Computed values

r²SCAN run on SrCrRhP₂ (I-4m2) finished: plasma frequency = 3.16 eV, rms Fermi velocity = 4.59 ×10⁵ m/s, resistivity times mean free path = 23.1 ×10⁻¹⁶ Ω m², lowest plasma frequency = 2.26 eV, highest plasma frequency = 3.53 eV, resistivity times mean free path along best axis = 19.1 ×10⁻¹⁶ Ω m²
r²SCAN run on LaCuGaAl (R3m) finished: plasma frequency = 4.24 eV, rms Fermi velocity = 5.14 ×10⁵ m/s, resistivity times mean free path = 15.3 ×10⁻¹⁶ Ω m², lowest plasma frequency = 3.03 eV, highest plasma frequency = 4.74 eV, resistivity times mean free path along best axis = 13.1 ×10⁻¹⁶ Ω m²